Computed values

LiSrGaAl2N4 in P-1 by DFT (r2SCAN) -> shear modulus 89 GPa, Young's modulus 218 GPa
CsOsH2Br8 in P-1 by r2SCAN+rVV10 -> shear modulus 7.3 GPa, Young's modulus 18.3 GPa, Poisson ratio 0.25, density 4.76 g/cm³, hydrostatic bulk modulus 12.1 GPa, universal anisotropy index 0.89
Ca2GaNbN4 in I-4 by DFT (r2SCAN) -> shear modulus 31 GPa, Young's modulus 85 GPa
Mg2SbN in R-3m by DFT (r2SCAN) -> shear modulus 41.6 GPa, Young's modulus 106 GPa, Poisson ratio 0.28, density 4.59 g/cm³, hydrostatic bulk modulus 78.1 GPa, universal anisotropy index 4.0
ZrPd6Au5 in Cmmm by DFT (r2SCAN) -> shear modulus 49 GPa, Young's modulus 133 GPa
Sr2RuGa3 in P6_3/mmc by DFT (r2SCAN) -> shear modulus 37.0 GPa, Young's modulus 90.9 GPa, Poisson ratio 0.23, density 6.21 g/cm³, hydrostatic bulk modulus 51.5 GPa, universal anisotropy index 0.58
Y2Zn12Al5 in R-3m by DFT (r2SCAN) -> shear modulus 37.1 GPa, Young's modulus 97.7 GPa, Poisson ratio 0.32, density 5.96 g/cm³, hydrostatic bulk modulus 89.5 GPa, universal anisotropy index 0.03
K3Fe2Cl9 in P-3m1 by r2SCAN+U+rVV10 -> shear modulus 13.7 GPa, Young's modulus 35.0 GPa, Poisson ratio 0.28, density 2.66 g/cm³, hydrostatic bulk modulus 26.4 GPa, universal anisotropy index 0.53
CuV2Se4 in Pm by DFT (r2SCAN) -> shear modulus 28.6 GPa, Young's modulus 74.3 GPa, Poisson ratio 0.30, density 5.65 g/cm³, hydrostatic bulk modulus 61.6 GPa, universal anisotropy index 0.45
ordered Mg0.5Cd0.5S in P-4m2 by DFT (r2SCAN) -> shear modulus 18.9 GPa, Young's modulus 51.4 GPa, Poisson ratio 0.36, density 3.48 g/cm³, hydrostatic bulk modulus 60.0 GPa, universal anisotropy index 1.3
SmMoFe11 in Imm2 by DFT (r2SCAN) -> shear modulus 74 GPa, Young's modulus 188 GPa
Zr2Se2S in C2/m by DFT (r2SCAN) -> shear modulus 44 GPa, Young's modulus 111 GPa
stannite Cu2MnGeTe4 by r2SCAN+rVV10 -> shear modulus 21.3 GPa, Young's modulus 56.4 GPa, Poisson ratio 0.33, density 5.79 g/cm³, hydrostatic bulk modulus 54.0 GPa, universal anisotropy index 0.77
A-type Pr2O3 by DFT (r2SCAN) -> shear modulus 45.7 GPa, Young's modulus 123 GPa, Poisson ratio 0.34, density 6.85 g/cm³, hydrostatic bulk modulus 125 GPa, universal anisotropy index 3.1 [expt.: density = 7.07 g/cm³ (hexagonal, printed as relative density)]
ordered Hf1.5Zr0.5Cu in P4mm by DFT (r2SCAN) -> shear modulus 56.9 GPa, Young's modulus 148 GPa, Poisson ratio 0.30, density 11.1 g/cm³, hydrostatic bulk modulus 124 GPa, universal anisotropy index 0.27
MgTe6O13 in R-3 by DFT (r2SCAN) -> shear modulus 35 GPa, Young's modulus 84 GPa
La3Co4 in Immm by DFT (r2SCAN) -> shear modulus 17.0 GPa, Young's modulus 46.6 GPa, Poisson ratio 0.37, density 7.06 g/cm³, hydrostatic bulk modulus 56.9 GPa, universal anisotropy index 1.2
BaAuInAl2 in I4mm by DFT (r2SCAN) -> shear modulus 33.5 GPa, Young's modulus 84.8 GPa, Poisson ratio 0.26, density 6.82 g/cm³, hydrostatic bulk modulus 60.0 GPa, universal anisotropy index 0.57
KInSe in Cmcm by r2SCAN+rVV10 -> shear modulus 14 GPa, Young's modulus 36 GPa
Li2HfTiRhIrGeSi in R3m by DFT (r2SCAN) -> shear modulus 81 GPa, Young's modulus 208 GPa
melilite-type La2Be2GeO7 by DFT (r2SCAN) -> shear modulus 75.5 GPa, Young's modulus 194 GPa, Poisson ratio 0.29, density 5.45 g/cm³, hydrostatic bulk modulus 151 GPa, universal anisotropy index 0.04
Sc6Ru5Sn in Immm by DFT (r2SCAN) -> shear modulus 63.6 GPa, Young's modulus 166 GPa, Poisson ratio 0.30, density 7.21 g/cm³, hydrostatic bulk modulus 139 GPa, universal anisotropy index 0.07
Th2Ru6C5 in P4/mbm by DFT (r2SCAN) -> shear modulus 121 GPa, Young's modulus 314 GPa, Poisson ratio 0.30, density 10.8 g/cm³, hydrostatic bulk modulus 255 GPa, universal anisotropy index 0.15
sinhalite (MgAlBO4) by r2SCAN+rVV10 -> shear modulus 124 GPa, Young's modulus 304 GPa